DFT results

[r2SCAN+U] Ra₂MgPuO₆ [Fm3̄m]: sizes of spin moments (with spin-orbit coupling, Pu) = 1.95 μB
[r2SCAN+rVV10] Fe₃At₈ [C2/m]: sizes of spin moments (with spin-orbit coupling, Fe) = 3.50 μB
[r2SCAN] FeSn₄ [P4/mmm]: sizes of spin moments (with spin-orbit coupling, Fe) = 2.69 μB
[r2SCAN] Ru₄IrGa₅ [P4/mmm]: sizes of spin moments (with spin-orbit coupling, Ru) = 0.09 μB, net spin moment (with spin-orbit coupling) = 0.38 μB per formula unit
[r2SCAN] NbCo₄Au [F4̄3m]: sizes of spin moments (with spin-orbit coupling, Nb) = 0.61 μB, sizes of spin moments (with spin-orbit coupling, Co) = 1.82 μB, net spin moment (with spin-orbit coupling) = 6.03 μB per formula unit
[r2SCAN] CoRh₂Ir₈ [C2/m]: sizes of spin moments (with spin-orbit coupling, Co) = 1.94 μB
[r2SCAN+rVV10] Fr₂CuCrS₄ [Fddd]: sizes of spin moments (with spin-orbit coupling, Cr) = 1.22 μB, net spin moment (with spin-orbit coupling) = 1.00 μB per formula unit
[r2SCAN] Ac₂Fe₂Ge₂N [C2/m]: sizes of spin moments (with spin-orbit coupling, Fe) = 2.52 μB
[r2SCAN] Na₂BaNpF₈ [I4̄m2]: sizes of spin moments (with spin-orbit coupling, Np) = 2.53 μB, net spin moment (with spin-orbit coupling) = 2.88 μB per formula unit
[r2SCAN+rVV10] Rb₅PtO₂Se [P4/mmm]: sizes of spin moments (with spin-orbit coupling, Pt) = 0.38 μB, sizes of spin moments (with spin-orbit coupling, O) = 0.20 μB
[r2SCAN] Hf₄Fe₂Al₅ [P2/m]: sizes of spin moments (with spin-orbit coupling, Fe) = 1.38 μB, net spin moment (with spin-orbit coupling) = 1.62 μB per formula unit
[r2SCAN+rVV10] TlAgPu₂Br₈ [P2/m]: sizes of spin moments (with spin-orbit coupling, Pu) = 4.62 μB
[r2SCAN] PaU3S4 [R-3m]: sizes of spin moments (with spin-orbit coupling, Pa) = 0.63 μB, sizes of spin moments (with spin-orbit coupling, U) = 2.05 μB, net spin moment (with spin-orbit coupling) = 8.38 μB per formula unit
[r2SCAN+U] LaUTiO₆ [P3̄1c]: sizes of spin moments (with spin-orbit coupling, U) = 0.83 μB, net spin moment (with spin-orbit coupling) = 0.93 μB per formula unit
[r2SCAN] TaNiPt₆ [Fmmm]: sizes of spin moments (with spin-orbit coupling, Ni) = 0.64 μB
[r2SCAN] La₂PuN₄ [Pbam]: sizes of spin moments (with spin-orbit coupling, Pu) = 1.86 μB
[r2SCAN] Sc₈NiAu₂ [C2/m]: sizes of spin moments (with spin-orbit coupling, Ni) = 0.53 μB, net spin moment (with spin-orbit coupling) = 2.02 μB per formula unit
[r2SCAN+rVV10] Ba₂PuS₆ [P4₂/nmc]: sizes of spin moments (with spin-orbit coupling, Pu) = 3.86 μB
[r2SCAN+U+rVV10] Cs₂KVI₆ [C2/m]: sizes of spin moments (with spin-orbit coupling, V) = 2.00 μB, net spin moment (with spin-orbit coupling) = 2.01 μB per formula unit
[r2SCAN] Ca₂LuReO₆ [P2₁/c]: sizes of spin moments (with spin-orbit coupling, Re) = 0.87 μB
[r2SCAN+rVV10] Nb3VTe8 [P-6m2]: sizes of spin moments (with spin-orbit coupling, Nb) = 0.52 μB, sizes of spin moments (with spin-orbit coupling, V) = 1.39 μB, net spin moment (with spin-orbit coupling) = 3.35 μB per formula unit
[r2SCAN] CoPt₂ [Pnma]: sizes of spin moments (with spin-orbit coupling, Co) = 2.25 μB, sizes of spin moments (with spin-orbit coupling, Pt) = 0.35 μB, net spin moment (with spin-orbit coupling) = 2.80 μB per formula unit
[r2SCAN] VRhPt [C2/m]: sizes of spin moments (with spin-orbit coupling, V) = 0.75 μB
[r2SCAN] Cm₂B₄O₉ [P1̄]: sizes of spin moments (with spin-orbit coupling, Cm) = 6.26 μB